DFT results

[r²SCAN+rVV10] CaIn6Bi2 (space group C2/m): PDOS(E_F) of calcium 3d orbitals per eV per atom of Ca = 0.29, PDOS(E_F) of indium 5s orbitals per eV per atom of In = 0.095, PDOS(E_F) of indium 5p orbitals per eV per atom of In = 0.26, PDOS(E_F) of bismuth 6s orbitals per eV per atom of Bi = 0.035, PDOS(E_F) of bismuth 6p orbitals per eV per atom of Bi = 0.38
[DFT-r2SCAN] Au2Pt2La7 (space group Imm2, #44): PDOS(E_F) of lanthanum 5d orbitals per eV per atom of La = 1.07, PDOS(E_F) of lanthanum 4f orbitals per eV per atom of La = 0.11, PDOS(E_F) of platinum 5d orbitals per eV per atom of Pt = 0.15, PDOS(E_F) of gold 5d orbitals per eV per atom of Au = 0.070
[DFT-r2SCAN] Y2CBi (space group R-3m): PDOS(E_F) of yttrium 4d orbitals per eV per atom of Y = 0.37, PDOS(E_F) of carbon 2p orbitals per eV per atom of C = 0.015, PDOS(E_F) of bismuth 6s orbitals per eV per atom of Bi = 0.009, PDOS(E_F) of bismuth 6p orbitals per eV per atom of Bi = 0.32
[DFT-r2SCAN] In2Ag2Mg2Ba (space group R-3m, #166): PDOS(E_F) of barium 5d orbitals per eV per atom of Ba = 0.38, PDOS(E_F) of silver 4d orbitals per eV per atom of Ag = 0.042, PDOS(E_F) of indium 5s orbitals per eV per atom of In = 0.032, PDOS(E_F) of indium 5p orbitals per eV per atom of In = 0.74
[DFT-r2SCAN] W3Y2Si4 (space group P21/c, #14): PDOS(E_F) of yttrium 4d orbitals per eV per atom of Y = 0.20, PDOS(E_F) of tungsten 5d orbitals per eV per atom of W = 0.52, PDOS(E_F) of silicon 3p orbitals per eV per atom of Si = 0.067
[r²SCAN+rVV10] Ag2Te2Se (space group P-1, #2): PDOS(E_F) of silver 4d orbitals per eV per atom of Ag = 0.042, PDOS(E_F) of tellurium 5s orbitals per eV per atom of Te = 0.004, PDOS(E_F) of tellurium 5p orbitals per eV per atom of Te = 0.25, PDOS(E_F) of selenium 4p orbitals per eV per atom of Se = 0.16
[DFT-r2SCAN] Zn2NiMgSr (space group Imm2, #44): PDOS(E_F) of strontium 4d orbitals per eV per atom of Sr = 0.70, PDOS(E_F) of nickel 3d orbitals per eV per atom of Ni = 0.50, PDOS(E_F) of zinc 3d orbitals per eV per atom of Zn = 0.008
[DFT-r2SCAN] Al3GaAu4La2 (space group P-4m2, #115): PDOS(E_F) of lanthanum 5d orbitals per eV per atom of La = 1.04, PDOS(E_F) of lanthanum 4f orbitals per eV per atom of La = 0.097, PDOS(E_F) of gold 5d orbitals per eV per atom of Au = 0.11, PDOS(E_F) of gallium 4s orbitals per eV per atom of Ga = 0.028, PDOS(E_F) of gallium 4p orbitals per eV per atom of Ga = 0.35, PDOS(E_F) of aluminum 3p orbitals per eV per atom of Al = 0.52
[DFT-r2SCAN] In2Au8Pd (space group C2/m, #12): PDOS(E_F) of palladium 4d orbitals per eV per atom of Pd = 0.36, PDOS(E_F) of gold 5d orbitals per eV per atom of Au = 0.092, PDOS(E_F) of indium 5s orbitals per eV per atom of In = 0.15, PDOS(E_F) of indium 5p orbitals per eV per atom of In = 0.37
[DFT-r2SCAN] MgAgAuGa (space group F-43m): PDOS(E_F) of silver 4d orbitals per eV per atom of Ag = 0.036, PDOS(E_F) of gold 5d orbitals per eV per atom of Au = 0.057, PDOS(E_F) of gallium 4s orbitals per eV per atom of Ga = 0.099, PDOS(E_F) of gallium 4p orbitals per eV per atom of Ga = 0.39
[DFT-r2SCAN] Ni2La5Ge (space group I4/mcm, #140): PDOS(E_F) of lanthanum 5d orbitals per eV per atom of La = 0.77, PDOS(E_F) of lanthanum 4f orbitals per eV per atom of La = 0.076, PDOS(E_F) of nickel 3d orbitals per eV per atom of Ni = 0.28, PDOS(E_F) of germanium 4s orbitals per eV per atom of Ge = 0.027, PDOS(E_F) of germanium 4p orbitals per eV per atom of Ge = 0.22
[DFT-r2SCAN] Rh4Ni5Co (space group C2/m, #12): PDOS(E_F) of cobalt 3d orbitals per eV per atom of Co = 0.66, PDOS(E_F) of nickel 3d orbitals per eV per atom of Ni = 0.81, PDOS(E_F) of rhodium 4d orbitals per eV per atom of Rh = 0.80
[r²SCAN+rVV10] TiCr4Te8 (space group P-3m1, #164): PDOS(E_F) of chromium 3d orbitals per eV per atom of Cr = 0.14, PDOS(E_F) of titanium 3d orbitals per eV per atom of Ti = 0.62, PDOS(E_F) of tellurium 5s orbitals per eV per atom of Te = 0.007, PDOS(E_F) of tellurium 5p orbitals per eV per atom of Te = 0.17
[DFT-r2SCAN] ZnPt3Ca2 (space group R-3m, #166): PDOS(E_F) of calcium 3d orbitals per eV per atom of Ca = 0.17, PDOS(E_F) of platinum 5d orbitals per eV per atom of Pt = 0.17, PDOS(E_F) of zinc 3d orbitals per eV per atom of Zn = 0.011
[DFT-r2SCAN] RuNi2CoLa8 (space group P2/m, #10): PDOS(E_F) of lanthanum 5d orbitals per eV per atom of La = 0.83, PDOS(E_F) of lanthanum 4f orbitals per eV per atom of La = 0.074, PDOS(E_F) of cobalt 3d orbitals per eV per atom of Co = 0.24, PDOS(E_F) of nickel 3d orbitals per eV per atom of Ni = 0.17, PDOS(E_F) of ruthenium 4d orbitals per eV per atom of Ru = 0.16
[DFT-r2SCAN] Ga5Cu6Sc3 (space group Immm, #71): PDOS(E_F) of scandium 3d orbitals per eV per atom of Sc = 0.95, PDOS(E_F) of copper 3d orbitals per eV per atom of Cu = 0.11, PDOS(E_F) of gallium 4s orbitals per eV per atom of Ga = 0.050, PDOS(E_F) of gallium 4p orbitals per eV per atom of Ga = 0.44
[DFT-r2SCAN] famatinite (Cu3SbS4): PDOS(E_F) of copper 3d orbitals per eV per atom of Cu = 0.12, PDOS(E_F) of antimony 5s orbitals per eV per atom of Sb = 0.076, PDOS(E_F) of antimony 5p orbitals per eV per atom of Sb = 0.009, PDOS(E_F) of sulfur 3p orbitals per eV per atom of S = 0.13
[DFT-r2SCAN] Au4Ag4Cu (space group I4/mmm, #139): PDOS(E_F) of copper 3d orbitals per eV per atom of Cu = 0.086, PDOS(E_F) of silver 4d orbitals per eV per atom of Ag = 0.049, PDOS(E_F) of gold 5d orbitals per eV per atom of Au = 0.078
[DFT-r2SCAN] UCo2Ag2S6 (space group C2/m, #12): PDOS(E_F) of silver 4d orbitals per eV per atom of Ag = 0.018, PDOS(E_F) of cobalt 3d orbitals per eV per atom of Co = 0.33, PDOS(E_F) of uranium 6d orbitals per eV per atom of U = 0.039, PDOS(E_F) of uranium 5f orbitals per eV per atom of U = 0.41, PDOS(E_F) of sulfur 3p orbitals per eV per atom of S = 0.089
[DFT-r2SCAN] Al3Nb2Y4C3 (space group C2/c, #15): PDOS(E_F) of yttrium 4d orbitals per eV per atom of Y = 0.44, PDOS(E_F) of niobium 4d orbitals per eV per atom of Nb = 0.57, PDOS(E_F) of aluminum 3p orbitals per eV per atom of Al = 0.26, PDOS(E_F) of carbon 2p orbitals per eV per atom of C = 0.11
[DFT-r2SCAN] NiTcLaSi2 (space group I-4m2, #119): PDOS(E_F) of lanthanum 5d orbitals per eV per atom of La = 0.98, PDOS(E_F) of lanthanum 4f orbitals per eV per atom of La = 0.093, PDOS(E_F) of technetium 4d orbitals per eV per atom of Tc = 0.98, PDOS(E_F) of nickel 3d orbitals per eV per atom of Ni = 0.32, PDOS(E_F) of silicon 3p orbitals per eV per atom of Si = 0.33
[DFT-r2SCAN] Co5LaP2 (space group Immm, #71): PDOS(E_F) of lanthanum 5d orbitals per eV per atom of La = 0.43, PDOS(E_F) of lanthanum 4f orbitals per eV per atom of La = 0.080, PDOS(E_F) of cobalt 3d orbitals per eV per atom of Co = 0.81, PDOS(E_F) of phosphorus 3p orbitals per eV per atom of P = 0.21
[r²SCAN+rVV10] CoAgTe4 (space group C2/m, #12): PDOS(E_F) of silver 4d orbitals per eV per atom of Ag = 0.047, PDOS(E_F) of cobalt 3d orbitals per eV per atom of Co = 0.40, PDOS(E_F) of tellurium 5s orbitals per eV per atom of Te = 0.016, PDOS(E_F) of tellurium 5p orbitals per eV per atom of Te = 0.31
[DFT-r2SCAN] V2TaP (space group Cmcm, #63): PDOS(E_F) of tantalum 5d orbitals per eV per atom of Ta = 0.38, PDOS(E_F) of vanadium 3d orbitals per eV per atom of V = 0.71, PDOS(E_F) of phosphorus 3p orbitals per eV per atom of P = 0.028
[DFT-r2SCAN] NbHfSi2As2 (space group P4mm, #99): PDOS(E_F) of hafnium 5d orbitals per eV per atom of Hf = 0.38, PDOS(E_F) of niobium 4d orbitals per eV per atom of Nb = 0.45, PDOS(E_F) of silicon 3p orbitals per eV per atom of Si = 0.12, PDOS(E_F) of arsenic 4s orbitals per eV per atom of As = 0.016, PDOS(E_F) of arsenic 4p orbitals per eV per atom of As = 0.15
[DFT-r2SCAN] GaK (space group Pnma, #62): PDOS(E_F) of gallium 4s orbitals per eV per atom of Ga = 0.016, PDOS(E_F) of gallium 4p orbitals per eV per atom of Ga = 0.48
[DFT-r2SCAN] AgPt3La6 (space group P21/m, #11): PDOS(E_F) of lanthanum 5d orbitals per eV per atom of La = 1.20, PDOS(E_F) of lanthanum 4f orbitals per eV per atom of La = 0.12, PDOS(E_F) of platinum 5d orbitals per eV per atom of Pt = 0.082, PDOS(E_F) of silver 4d orbitals per eV per atom of Ag = 0.042
[DFT-r2SCAN] Ir3Mn (space group I4/mmm, #139): PDOS(E_F) of manganese 3d orbitals per eV per atom of Mn = 0.57, PDOS(E_F) of iridium 5d orbitals per eV per atom of Ir = 0.88
[DFT-r2SCAN] Ta4NiSi (space group P4/mcc): PDOS(E_F) of tantalum 5d orbitals per eV per atom of Ta = 0.82, PDOS(E_F) of nickel 3d orbitals per eV per atom of Ni = 0.41, PDOS(E_F) of silicon 3p orbitals per eV per atom of Si = 0.042
[DFT-r2SCAN] Co2LuGe2 (space group I4/mmm, #139): PDOS(E_F) of lutetium 5d orbitals per eV per atom of Lu = 0.35, PDOS(E_F) of lutetium 4f orbitals per eV per atom of Lu = 0.002, PDOS(E_F) of cobalt 3d orbitals per eV per atom of Co = 0.48, PDOS(E_F) of germanium 4s orbitals per eV per atom of Ge = 0.017, PDOS(E_F) of germanium 4p orbitals per eV per atom of Ge = 0.14
[DFT-r2SCAN] GaTi4C2Se (space group P-6m2, #187): PDOS(E_F) of titanium 3d orbitals per eV per atom of Ti = 0.44, PDOS(E_F) of gallium 4s orbitals per eV per atom of Ga = 0.021, PDOS(E_F) of gallium 4p orbitals per eV per atom of Ga = 0.13, PDOS(E_F) of carbon 2p orbitals per eV per atom of C = 0.023, PDOS(E_F) of selenium 4p orbitals per eV per atom of Se = 0.031
[DFT-r2SCAN] Pd6Ba2GeTe (space group C2/m, #12): PDOS(E_F) of barium 5d orbitals per eV per atom of Ba = 0.25, PDOS(E_F) of palladium 4d orbitals per eV per atom of Pd = 0.20, PDOS(E_F) of germanium 4s orbitals per eV per atom of Ge = 0.029, PDOS(E_F) of germanium 4p orbitals per eV per atom of Ge = 0.60, PDOS(E_F) of tellurium 5s orbitals per eV per atom of Te = 0.036, PDOS(E_F) of tellurium 5p orbitals per eV per atom of Te = 0.21